First-principles data

1. SnRu3YSi (space group P-6m2, no. 187): r2SCAN (remark: another spin order may be lower) magnetic moment per formula unit 1.24 μB